Computed values

half-Heusler MgPtSb in F-43m, cubic by DFT (r2SCAN) → least plasma energy over polarisations 6.26 eV, share of sunlight that a flat surface absorbs 40 %, transmittance of daylight through a film 200 nm thick 1 %